Formula	Symmetry	Functional	Conventional cell volume (Z = 4) [Å³]
Na2ZrGe2O7	C2/c, #15	r2SCAN meta-GGA	620.6